Computed values

Pb2WTiO6 (space group No. 12)
functional: LDA
unit-cell volume: 241.9 Å³
number of atoms in the cell: 20

NdNiP2 (space group No. 119)
functional: r2SCAN
unit-cell volume (Z = 2): 141.3 Å³

Y2PbTiO6 (space group No. 155)
functional: MACE-MPA-0+D3(BJ) (machine-learned potential)
unit-cell volume (hexagonal axes): 443.6 Å³
number of atoms in the cell: 30

Zr2TaHfN4 (space group No. 187)
functional: PW91
unit-cell volume (Z = 1): 93.25 Å³

hcp Y
functional: PET-OMat-S (machine-learned potential)
unit-cell volume (2 atoms): 65.71 Å³
volume per atom: 32.86 Å³

Ag4Cu2Ga (space group No. 139)
functional: PET-OMat-S (machine-learned potential)
unit-cell volume (14 atoms): 238.7 Å³

Al3PNSb (space group No. 44)
functional: MACE-MPA-0 (machine-learned potential)
remark: doubtful: it relaxed to a cell whose proportions differ from the given one's by over 8%
unit-cell volume: 224.8 Å³
number of formula units Z: 2

L10 VRh
functional: HSE06
unit-cell volume (2 atoms): 26.38 Å³

Ta2O5 (space group I4/mmm)
functional: PBE
unit-cell volume: 266.1 Å³
number of formula units Z: 2

Ta2WCu (space group No. 225)
functional: MS2
unit-cell volume (16 atoms): 251.9 Å³

Ti2VFe3 (space group No. 164)
functional: PBEsol
unit-cell volume: 72.10 Å³
number of formula units Z: 1

Pb5S2Se2Te (space group No. 38)
functional: PBEsol
unit-cell volume: 1140 Å³
number of atoms in the cell: 40

W5Ta (space group No. 65)
functional: r2SCAN
unit-cell volume: 195.1 Å³
number of formula units Z: 2
volume per atom: 16.26 Å³

InNbP2Br2 (space group P2/m)
functional: PBE+D3(BJ)
unit-cell volume: 146.0 Å³
number of atoms in the cell: 6

ZrRu2Si2 (space group No. 139)
functional: PBE
unit-cell volume (10 atoms): 157.3 Å³

BeZr2O2N2 (space group No. 18)
functional: r2SCAN
unit-cell volume: 166.5 Å³
number of formula units Z: 2
volume per atom: 11.89 Å³

LaZnSi (space group P63/mmc)
functional: PBEsol+U
unit-cell volume (6 atoms): 130.4 Å³

ZrTiSi2Te2 (space group No. 99)
functional: r2SCAN
remark: doubtful: it relaxed to a cell whose proportions differ from the given one's by over 8%
unit-cell volume: 132.5 Å³
number of formula units Z: 1

KRbIn2As2O (space group Cm)
functional: r2SCAN+rVV10
unit-cell volume: 366.5 Å³
number of formula units Z: 2
volume per atom: 26.18 Å³

In5Ga2Sb3As4 (space group R3m)
functional: r2SCAN+D3(BJ)
unit-cell volume (hexagonal axes): 1225 Å³
number of formula units Z: 3
volume per atom: 29.17 Å³

LuSBr (space group No. 59)
functional: rVV10
unit-cell volume: 168.2 Å³
number of atoms in the cell: 6

MgZnSiO4 (space group Pnma)
functional: HSE06
unit-cell volume (28 atoms): 294.3 Å³
volume per atom: 10.51 Å³

In3Al5Sb7As (space group R3m)
functional: PBEsol
unit-cell volume (hexagonal axes): 1459 Å³
number of formula units Z: 3

ScAlNb2O8 (space group No. 21)
functional: MACE-MPA-0 (machine-learned potential)
unit-cell volume (24 atoms): 308.7 Å³
volume per atom: 12.86 Å³